Formula & Symmetry & System & Functional & Remark & Result \\
\hline
Ta$_{2}$O$_{5}$(100) grown on monolayer WS$_{2}$ & - & - & r2SCAN+rVV10 & this method missed its lab check & out-of-plane optical permittivity ε$_{∞}$,⊥ of the film 5.12 \\
rutile germanium oxide & P4$_{2}$/mnm & Ge vacancy neighboring a H interstitial defect & HSE06 hybrid DFT & the host may rearrange around v_Ge–H_i(0); v_Ge–H_i can rearrange into a lower defect & metastable trap level E$_{t}$ − E$_{v}$ (0/-) 1.56 eV; metastable trap depth E$_{c}$ − E$_{t}$ (0/-) 2.18 eV \\
Ca$_{3}$Ir$_{2}$Zn$_{9}$ & Immm & - & r2SCAN meta-GGA & - & resistivity–mean free path product along the worst axis 28.4 ×10⁻¹⁶ Ω m² \\
CeIn$_{2}$Pd$_{3}$ & Pnma & - & r2SCAN meta-GGA & - & Drude plasma energy ħΩ_p 2.92 eV; root-mean-square Fermi velocity 3.83 ×10⁵ m/s; λ × ρ$_{0}$ 23.9 ×10⁻¹⁶ Ω m²; lowest plasma frequency ω$_{p}$ 2.07 eV; max. plasma freq. 3.83 eV; electrical resistivity times electron mean free path (ρ·λ) for transport along the best axis 14.0 ×10⁻¹⁶ Ω m² \\